We ran r²SCAN with HSE06's shift on glassy silicon-sulfur (20 at.% Si and 80 at.% S) (remark: a learned potential made the glass) and found that its refractive index at a wavelength of 1550 nm is 1.900.

When glassy arsenic-tellurium-selenium (50 at.% As, 40 at.% Te and 10 at.% Se) is calculated with r²SCAN with HSE06's shift (remark: a learned potential made the glass), the refractive index at a wavelength of 1550 nm is 4.167.

We ran r²SCAN with HSE06's shift on glassy Se₀.₄₆Ge₀.₂₈Te₀.₂₆ (remark: a learned potential made the glass) and found that its refractive index at a wavelength of 1550 nm is 2.971.

We ran r²SCAN with HSE06's shift on glassy Se₀.₆₃Si₀.₃₇ (remark: a learned potential made the glass) and found that its refractive index at a wavelength of 1550 nm is 2.210.

We ran r²SCAN with HSE06's shift on glassy Ge₀.₅S₀.₂₁In₀.₁₆Te₀.₁₃ (remark: a learned potential made the glass) and found that its refractive index at a wavelength of 1550 nm is 4.484.

We ran r²SCAN with HSE06's shift on glassy Te₀.₃₅Sb₀.₃₃Se₀.₃₂ (remark: a learned potential made the glass) and found that its refractive index at a wavelength of 1550 nm is 4.393.

When glassy Te₀.₇₇Ge₀.₂₃ is calculated with r²SCAN with HSE06's shift (remark: a learned potential made the glass), the refractive index at a wavelength of 1550 nm is 4.476.

When amorphous Sb36Ge8Te56 is calculated with r²SCAN with HSE06's shift (remark: a learned potential made the glass), the refractive index at a wavelength of 1550 nm is 5.142.